Computed values

Formula	Symmetry	Theory	Remark	Result
Sb	Pm-3m	RPBE	-	volume of the unit cell (1 atom) 30.86 Å³
C32H22Cd2N6O14	No. 2	r2SCAN+rVV10	-	volume of the unit cell 804.8 Å³; number of atoms in the cell 76
Cs3Y15Sn4Se14	No. 2	r2SCAN meta-GGA	-	volume of the unit cell (Z = 1) 1018 Å³
YNp2O6	No. 164	r2SCAN meta-GGA	-	volume of the unit cell (9 atoms) 116.0 Å³
hexagonal titanium diboride	-	HSE06+D3	-	volume of the unit cell 24.27 Å³; number of atoms in the cell 3; volume per atom 8.090 Å³
Ga5N3Sb2	No. 160	r2SCAN meta-GGA	-	volume of the unit cell (hexagonal axes, Z = 3) 510.8 Å³
CrCo	No. 123	MEAM (force field)	doubtful: it relaxed to a cell whose proportions differ from the given one's by over 8%	volume of the unit cell 22.59 Å³; number of formula units Z 1
Al12P10SbAs	Amm2	DFT (PBE)	-	volume of the unit cell 1043 Å³; number of atoms in the cell 48
Ca3Cu6As5	Pmmn	r2SCAN meta-GGA	-	volume of the unit cell (Z = 2) 489.4 Å³
La3MoAs5	No. 55	r2SCAN+rVV10	-	volume of the unit cell (Z = 8) 1778 Å³; volume per atom 24.70 Å³
CoNiSi2	No. 4	DFT (PBE)	-	volume of the unit cell 88.97 Å³; number of atoms in the cell 8
Bi4MnFe3O12	No. 1	r2SCAN+U	-	volume of the unit cell 251.0 Å³; number of atoms in the cell 20; volume per atom 12.55 Å³
Ta3BeB3	No. 44	r2SCAN meta-GGA	-	volume of the unit cell 149.0 Å³; number of atoms in the cell 14; volume per atom 10.64 Å³
RuB	Immm	SOGGA	-	volume of the unit cell 80.27 Å³; number of formula units Z 4
Sb4TeSe5	No. 160	r2SCAN+rVV10	-	volume of the unit cell (hexagonal axes) 843.6 Å³; number of formula units Z 3; volume per atom 28.12 Å³
LiSr2NSe	P4/mmm	PBEsol+D3	-	volume of the unit cell (5 atoms) 104.0 Å³; volume per atom 20.81 Å³
Sr2Pd4Zn3Sn	No. 115	r2SCAN meta-GGA	-	volume of the unit cell 204.7 Å³; number of formula units Z 1; volume per atom 20.47 Å³
Pd3Ga	No. 221	r2SCAN meta-GGA	-	volume of the unit cell (Z = 1) 58.64 Å³; volume per atom 14.66 Å³
SnZnO2	P4mm	PBE+D3(BJ)	-	volume of the unit cell (Z = 1) 67.06 Å³
LaPt2O4	No. 88	r2SCAN meta-GGA	-	volume of the unit cell 368.2 Å³; number of formula units Z 4
Cu2GaAl2	P3m1	DFT (PBEsol)	-	volume of the unit cell (Z = 1) 72.77 Å³
La2Ir3CuGa4	No. 115	PET-OMAD-S (machine-learned potential)	-	volume of the unit cell (Z = 1) 184.0 Å³
Cu2SiS2Se	No. 44	HSE06 hybrid DFT	-	volume of the unit cell (Z = 2) 226.3 Å³
Fe2Ni	No. 227	DFT (PBEsol)	-	volume of the unit cell (24 atoms) 267.6 Å³
KTaO2S	P4/mmm	SevenNet-l3i5 (machine-learned potential)	-	volume of the unit cell (Z = 1) 81.30 Å³
cassiterite (tin dioxide)	-	PET-OMAD-S (machine-learned potential)	-	volume of the unit cell 73.08 Å³; number of atoms in the cell 6
Sc4Co3RuC8	I-42m	r2SCAN meta-GGA	-	volume of the unit cell 333.4 Å³; number of formula units Z 2
I-copper tungsten selenide	-	r2SCAN+rVV10	-	volume of the unit cell 328.7 Å³; number of formula units Z 2
Nb2TaV3	No. 166	r2SCAN meta-GGA	-	volume of the unit cell (hexagonal axes) 288.3 Å³; number of atoms in the cell 18
PbGe9	Cm	r2SCAN+rVV10	-	volume of the unit cell 482.8 Å³; number of formula units Z 2
CaPd4Bi2	No. 136	MACE-MPA-0 (machine-learned potential)	-	volume of the unit cell 297.4 Å³; number of atoms in the cell 14
CaCuAu4Zn2	R-3m	r2SCAN meta-GGA	-	volume of the unit cell (hexagonal axes, Z = 3) 434.4 Å³